{"compound": "ScRhCu2", "space_group": "I4/mmm", "method": "PBEsol+DMFT", "γ [mJ/(mol K²)]": 2.792}
{"compound": "B2 cobalt monosilicide (CoSi)", "system": "-0.75% (001) biaxial strain", "method": "PBEsol+DMFT", "γ [mJ/(mol K²)]": 6.602, "experimental value": "unstrained CoSi (P213): Sommerfeld coefficient = 1.3 mJ/(mol K²)"}
{"compound": "SrCuGa3", "space_group": "I4mm", "method": "r2SCAN meta-GGA", "ΔE_hull [meV per atom]": 6, "E_coh per atom [eV per atom]": 3.27, "total DOS at the Fermi energy [per eV per atom]": 0.33, "γ_bare [mJ/(mol K²)]": 3.85, "density [g/cm3]": 6.12}
{"compound": "AgZn6Al", "space_group": "P4/mmm", "method": "r2SCAN meta-GGA", "ΔE_hull [meV per atom]": 45, "E_coh per atom [eV per atom]": 1.89, "total DOS at the Fermi energy [per eV per atom]": 0.30, "γ_bare [mJ/(mol K²)]": 5.60, "density [g/cm3]": 7.38}
{"compound": "La3Ga3Al", "space_group": "C2/m", "method": "r2SCAN meta-GGA", "ΔE_hull [meV per atom]": 21, "E_coh per atom [eV per atom]": 4.08, "total DOS at the Fermi energy [per eV per atom]": 0.57, "γ_bare [mJ/(mol K²)]": 9.38, "density [g/cm3]": 5.95}
{"compound": "Ca2RuPdSn4", "space_group": "Amm2", "method": "r2SCAN meta-GGA", "ΔE_hull [meV per atom]": 5, "E_coh per atom [eV per atom]": 4.02, "total DOS at the Fermi energy [per eV per atom]": 0.39, "γ_bare [mJ/(mol K²)]": 7.36, "density [g/cm3]": 7.01, "heat of formation with spin-orbit effects included [eV per atom]": -0.563}
{"compound": "SrMg7Zn5", "space_group": "Imm2", "method": "r2SCAN meta-GGA", "ΔE_hull [meV per atom]": 10, "E_coh per atom [eV per atom]": 1.75, "total DOS at the Fermi energy [per eV per atom]": 0.30, "γ_bare [mJ/(mol K²)]": 9.4, "density [g/cm3]": 3.75}
{"compound": "Ti4C2O", "space_group": "C2/m", "method": "PBEsol+DMFT", "γ [mJ/(mol K²)]": 9.261}
{"compound": "Mo3Pb", "space_group": "Pm-3n", "method": "PET-OMAD-S (machine-learned potential)", "lowest q = 0 optical phonon frequency ν_opt (minus sign if imaginary) [cm^-1]": 80.48, "coefficient of linear expansion at 300 K averaged over the three principal axes [×10⁻⁶ K⁻¹]": 7.543, "Grüneisen constant γ at 300 K": 2.113, "molar heat capacity at constant pressure and 300 K [J/(mol K)]": 95.52, "third-law entropy at 298.15 K [J/(mol K)]": 130.32}
{"compound": "monoclinic lanthanum oxyorthosilicate (La2SiO5)", "method": "r2SCAN meta-GGA", "volume V at T = 300 K [A^3/atom]": 14.79, "theoretical density at a temperature of 300 K [g/cm3]": 5.41, "B_static [GPa]": 85, "bulk modulus (0 K) [GPa]": 83, "bulk modulus (300 K) [GPa]": 81, "heat capacity at constant pressure (T = 300 K) [J/(mol K)]": 150.4}
{"compound": "Cu3Sn alloyed with Zn at 6 of 30 Cu positions and Bi at 4 of 10 Sn positions", "method": "r2SCAN meta-GGA", "remark": "it fails the test of stability", "relative volume change upon formation from the pure elements [%]": -6.92, "formation enthalpy [eV/atom]": 0.0636, "formation energy relative to competing phases [eV/atom]": 0.11}
{"compound": "CoNi2Al2", "space_group": "R-3m", "system": "(10-11) facet, 9.1 Å thin film", "method": "PBEsol+DMFT", "γ [mJ/(mol K²)]": 19.765}
{"compound": "ScPt6Zn5", "space_group": "Cmmm", "method": "r2SCAN meta-GGA", "ΔE_hull [meV per atom]": 10, "E_coh per atom [eV per atom]": 4.56, "total DOS at the Fermi energy [per eV per atom]": 0.25, "γ_bare [mJ/(mol K²)]": 7.1, "density [g/cm3]": 14.58, "heat of formation with spin-orbit effects included [eV per atom]": -0.738}
{"compound": "CrSi3", "space_group": "Pmma", "method": "PET-OMat, harmonic, on a structure that the potential relaxed and DFT didn't", "upper-to-lower edge frequency ratio of the lowest phonon band gap (machine-learning potential, 1 if no gap)": 1, "MLIP zero-point energy E_ZPE [meV per atom]": 56.5, "harmonic lattice entropy at 298 K from ML force field phonons [J/(mol K)]": 78.8}
{"compound": "La4As2P", "space_group": "Cmcm", "method": "r2SCAN+rVV10", "ΔE_hull [meV per atom]": 89, "E_coh per atom [eV per atom]": 5.28, "total DOS at the Fermi energy [per eV per atom]": 0.51, "γ_bare [mJ/(mol K²)]": 8.47, "density [g/cm3]": 5.84}
{"compound": "Sc3IrGe2", "space_group": "Pnma", "method": "r2SCAN meta-GGA", "ΔE_hull [meV per atom]": 67, "E_coh per atom [eV per atom]": 5.41, "total DOS at the Fermi energy [per eV per atom]": 0.37, "γ_bare [mJ/(mol K²)]": 5.16, "density [g/cm3]": 6.75, "heat of formation with spin-orbit effects included [eV per atom]": -0.916}
{"compound": "La6CoRuSn2", "space_group": "I4/mmm", "method": "r2SCAN meta-GGA", "ΔE_hull [meV per atom]": 68, "E_coh per atom [eV per atom]": 4.63, "total DOS at the Fermi energy [per eV per atom]": 0.60, "γ_bare [mJ/(mol K²)]": 14.1, "density [g/cm3]": 6.67, "heat of formation with spin-orbit effects included [eV per atom]": -0.514}
{"compound": "BaAg6Sb2", "space_group": "P4/mmm", "method": "r2SCAN meta-GGA", "ΔE_hull [meV per atom]": 39, "E_coh per atom [eV per atom]": 2.99, "total DOS at the Fermi energy [per eV per atom]": 0.24, "γ_bare [mJ/(mol K²)]": 5.04, "density [g/cm3]": 8.06, "heat of formation with spin-orbit effects included [eV per atom]": -0.284}
{"compound": "CaMnFeP2", "space_group": "I-4m2", "method": "r2SCAN meta-GGA", "ΔE_hull [meV per atom]": 84, "E_coh per atom [eV per atom]": 4.14, "total DOS at the Fermi energy [per eV per atom]": 0.28, "γ_bare [mJ/(mol K²)]": 3.25, "density [g/cm3]": 4.22}
{"compound": "YNi4Zn", "space_group": "Cmmm", "method": "r2SCAN meta-GGA", "ΔE_hull [meV per atom]": 0.0, "E_coh per atom [eV per atom]": 4.39, "total DOS at the Fermi energy [per eV per atom]": 0.68, "γ_bare [mJ/(mol K²)]": 9.54, "density [g/cm3]": 7.86}
{"compound": "low-temperature Mn4Al11", "method": "r2SCAN meta-GGA", "vibrational entropy at 50 K [J/(mol K)]": 12, "vibrational entropy at 100 K [J/(mol K)]": 70, "vibrational entropy at 200 K [J/(mol K)]": 220, "vibrational entropy at 298 K [J/(mol K)]": 342, "vibrational entropy at 600 K [J/(mol K)]": 584, "vibrational entropy at 1000 K [J/(mol K)]": 771}
{"compound": "TaV2O6", "space_group": "P42/mnm", "method": "r2SCAN meta-GGA", "ΔE_hull [meV per atom]": 8, "E_coh per atom [eV per atom]": 6.65, "total DOS at the Fermi energy [per eV per atom]": 0.33, "γ_bare [mJ/(mol K²)]": 7.02, "density [g/cm3]": 6.64, "heat of formation with spin-orbit effects included [eV per atom]": -2.833}
{"compound": "Y12Fe6Sn", "space_group": "Im-3", "method": "r2SCAN meta-GGA", "ΔE_hull [meV per atom]": 94, "E_coh per atom [eV per atom]": 4.29, "total DOS at the Fermi energy [per eV per atom]": 0.89, "γ_bare [mJ/(mol K²)]": 39.9, "density [g/cm3]": 5.31, "heat of formation with spin-orbit effects included [eV per atom]": -0.045}
{"compound": "nickel(II) telluride (NiTe)", "space_group": "R-3m", "system": "uniaxial strain ∥ [1-100]: -2%", "method": "PBEsol+DMFT", "γ [mJ/(mol K²)]": 3.976}